At the PBEsol level, half-Heusler ZrPdGe shows a mass per unit volume of 7.937 g/cc, a mean nearest-neighbor separation of 2.638 Å, a unit cell dimension a of 6.093 Å and an average distance from the Zr site to its 4 nearest neighbors of 2.638 Å.
At the HSE06 level, rhombohedral Li2CaAg2Sb2 (R-3m) (on the lattice of Li2CaAg2As2) shows a density of states N(E) averaged over approximately EF ± 0.2 eV of 0.128 states/eV per atom.
According to r2SCAN, tetragonal SeO2 (P41212) has a shortest Se–O bond length of 1.67 Å.
According to HSE06, trigonal ordered Hf1.5Zr0.5S (P-3m1) has a density of states N(E) averaged over approximately EF ± 0.4 eV of 0.242 states/eV per atom and an alloy formation enthalpy from the P-3m1 parent compounds Zr2S and Hf2S of 0.480 meV/atom.
According to r²SCAN+rVV10, the 237Np Mössbauer spectrum of KPdNpSe3 (Cmcm) has a Np isomer shift δ (vs. NpAl2) of 3 mm/s.
According to HSE06 + SOC, conduction-band electrons in monoclinic Bi2Te2Se (P21/m) has a maximum S²σ/τ at 300 K of 22 ×10¹⁰ W/(m K² s), a maximum S²σ/τ at 600 K of 44 ×10¹⁰ W/(m K² s) and a maximum S²σ/τ at 900 K of 59 ×10¹⁰ W/(m K² s).
At the r²SCAN shifted to the HSE06 gap + SOC level, orthorhombic K3Bi5Cu2S10 (Pnnm) shows a computed absorption threshold measured from the band-gap energy of 0.09 eV, a threshold energy for direct absorption of 10 per micrometer of 2.17 eV, an optical absorption coefficient for vertical transitions at a wavelength of 589 nm of 5.9 per μm and an ideal solar cell efficiency for a 0.5 μm thick absorber with direct absorption only of 29.7 %.
At the r2SCAN level, the Sb 3d photoelectron line of trigonal SbTe (P-3m1) (reference: antimony, in space group 166) shows a Fermi-level-referenced binding energy (BE) of 528.66 eV, a core-level binding energy shift of 0.46 eV, a core-level shift excluding final-state screening of 0.30 eV and a core-level shift due to final-state effects of 0.16 eV.
According to r2SCAN, orthorhombic Sm3Co2Ge3 (Cmcm) has an elastic constant C11 of 187 GPa, an elastic constant C12 of 67.1 GPa, an elastic constant C13 of 45.4 GPa, an elastic constant C22 of 138 GPa, an elastic constant C23 of 41.7 GPa and an elastic constant C33 of 177 GPa.
According to PBEsol+SOC, monoclinic Ba4P2IBr (P2/m) has a volume of 37 Å³/atom.
At the HSE06 level, tetragonal ordered Hg0.25Cd0.75Te (I-42m) shows a computed band gap of 1.1 eV. Measurements on Hg0.25Cd0.75Te (alloy, F-43m) find an optical gap of 1.15 eV (film, electrodeposited as x = 0.72, annealed at 300 C with Hg loss, optical absorption).
At the r²SCAN + SOC level, holes in monoclinic Rb2Hg2PdCl8 (C2/m) (remark: The holes are so heavy that they may hop rather than move in bands, which the calculation assumes) shows a Seebeck coefficient S at T = 600 K and doping concentration 1e+18 cm⁻³ of 740 μV/K, a Seebeck coefficient S at T = 600 K and doping concentration 1e+19 cm⁻³ of 542 μV/K, a Seebeck coefficient S at T = 600 K and doping concentration 1e+20 cm⁻³ of 342 μV/K and a Seebeck coefficient S at T = 600 K and doping concentration 1e+21 cm⁻³ of 134 μV/K.
At the r2SCAN level, orthorhombic PrIrGe2 (Immm) shows a ΔHf of -0.8 eV per atom.
At the r2SCAN level, hexagonal LaMg5 (P6/mmm) shows a nearest-neighbour spacing d(Mg–Mg) of 3.03 Å and a shortest La–Mg bond length of 3.50 Å.
At the PBEsol level, Sr3Ca3Pt3Ag2Au (C2) shows a density of states N(E) averaged over approximately EF ± 0.4 eV of 0.408 states/eV per atom, a Voigt–Reuss–Hill shear modulus of 22.35 GPa, a Young's modulus E in the Hill approximation of 58.45 GPa, a max. Γ phonon freq. (computed cell) of 184.8 cm-1, an alloy formation enthalpy from the Amm2 parent compounds SrCaPtAu and SrCaPtAg of -0.996 meV/atom and a VRH Poisson's ratio of 0.308.
At the HSE06 with independent particles, at long wavelengths level, ZnBeSiTe4 (I-4) (wavelength: 193) shows a n(0) (HSE06, IPA) of 2.76 and a long-wavelength birefringence in the independent-particle approximation with HSE06 bands of 0.021.
According to r2SCAN, monoclinic Sc3CSe2 (C2/m) has a C_abs/V of a small sphere in water (400–700 nm) of 8.9 μm²/μm³ and a C_abs/V of a small sphere in water (700–1350 nm) of 11 μm²/μm³.
According to r2SCAN, Cu3(PO4)F3 (R3) has a ratio of bulk to shear moduli (K/G) of 2.81, a vl of 4.23 km/s, a transverse elastic wave velocity vt of 2.08 km/s, a mean sound velocity vm of 2.33 km/s, a Debye temperature of 286 K and a κph,min of 0.79 W/(m K).
At the PBEsol level, trigonal RbHgScF6 (P312) (-2.4% uniaxial strain along [11-20]) shows a wavenumber of the lowest-lying optical phonon at the Brillouin zone centre (negative if imaginary) of 45.53 cm-1, an average high-frequency dielectric constant of 2.261 and a n_avg (long-wavelength limit, mean over directions) of 1.504.
At the r2SCAN level, orthorhombic Rh6Ga5 (Immm) shows an elastic constant C44 of 91.8 GPa, an elastic constant C55 of 82.0 GPa and an elastic constant C66 of 88.9 GPa.
According to sX-LDA, a sheet of ScTaS4 (P2/m) (2 layers) (remark: doubtful: this k-mesh is coarse for a metal) has a surface electron affinity χ of 6.3 eV.
According to r2SCAN, orthorhombic SrPbSiO4 (P212121) has an electron band mass of 1.20 mₑ.
According to r2SCAN, triclinic Ag3Cu3P2S8 (P1) (remark: signs depend on the cell's orientation) has an ionic contribution to the clamped EO tensor element r11 of -0.79 pm/V, an ionic contribution to the clamped EO tensor element r21 of 0.93 pm/V, an ionic contribution to the clamped EO tensor element r62 of 0.64 pm/V, an ionic contribution to the clamped EO tensor element r31 of 0.69 pm/V, an ionic contribution to the clamped EO tensor element r53 of 0.61 pm/V and an ionic contribution to the clamped EO tensor element r51 of -0.02 pm/V.
According to r2SCAN, tetragonal CaCu2Si2 (I4/mmm) has a ħω_p,a of 5.6 eV and a plasma frequency ωp along c of 6.6 eV.